DFT results

Hf5CN4 [I4/m] was studied in r2SCAN, where its magnetic moment equals 0.00 μB/atom.